DFT results

When Cs2HgClBr3 [Immm] is calculated with DFT (r2SCAN), the unit cell volume is 544.1 Å³ and the number of atoms in the cell is 14.